At the r2SCAN level, CaRhZn11 [C2/m] shows a nearest neighbours (Rh–Zn) of 2.54 Å, a nearest neighbours (Zn–Zn) of 2.54 Å and a nearest neighbours (Ca–Zn) of 3.13 Å. At the r2SCAN+rVV10 level, In2BiP [I-42d] shows a nearest neighbours (In–P) of 2.57 Å and a nearest neighbours (In–Bi) of 2.89 Å. At the r2SCAN level, YAm4N5 [I4/m] shows a nearest neighbours (Am–N) of 2.48 Å and a nearest neighbours (Y–N) of 2.48 Å. At the r2SCAN level, BaCu2S3 [Immm] shows a nearest neighbours (Cu–S) of 2.33 Å and a nearest neighbours (Ba–S) of 3.17 Å. At the r2SCAN level, ZrVCo [Amm2] shows a nearest neighbours (V–Co) of 2.41 Å, a nearest neighbours (Zr–Co) of 2.82 Å and a nearest neighbours (Zr–Zr) of 2.85 Å. At the r2SCAN level, NH4AgBr3 [P-4m2] shows a nearest neighbours (N–H) of 1.03 Å, a nearest neighbours (Ag–Br) of 2.66 Å and a nearest neighbours (H–Br) of 2.68 Å. According to r2SCAN, calcite-type ScBO3 [R-3c] has a nearest neighbours (B–O) of 1.38 Å and a nearest neighbours (Sc–O) of 2.13 Å. At the r2SCAN+rVV10 level, C16H14FeN5O3S [P-1] shows a nearest neighbours (Fe–N) of 1.68 Å and a nearest neighbours (C–S) of 1.77 Å. At the r2SCAN+U level, Sr2NiOsO6 [R-3] shows a nearest neighbours (Os–O) of 1.92 Å, a nearest neighbours (Ni–O) of 2.04 Å and a nearest neighbours (Sr–O) of 2.58 Å. At the r2SCAN+rVV10 level, C10H13NO5Rh [P-1] shows a nearest neighbours (H–O) of 0.98 Å, a nearest neighbours (H–C) of 1.08 Å, a nearest neighbours (C–O) of 1.26 Å, a nearest neighbours (N–C) of 1.34 Å, a nearest neighbours (C–C) of 1.38 Å and a nearest neighbours (Rh–O) of 2.04 Å. At the r2SCAN level, La8CoRhPd2 [P2/m] shows a nearest neighbours (La–Co) of 2.77 Å, a nearest neighbours (La–Pd) of 2.88 Å and a nearest neighbours (La–Rh) of 2.88 Å. At the r2SCAN+U level, Sr4CrTaO8 [Cmmm] shows a nearest neighbours (Ta–O) of 1.95 Å, a nearest neighbours (Cr–O) of 1.96 Å and a nearest neighbours (Sr–O) of 2.42 Å.